Calculations on monoclinic ordered In0.2Al0.8As0.2Sb0.2P0.6 (Cm) with PET-OMat-S (machine-learned potential) yield a unit-cell volume (20 atoms) of 481.2 Å³. Calculations on cubic Si5C3 (P-43m) with GGA-PBEsol yield a unit cell volume (Z = 1) of 100.1 Å³.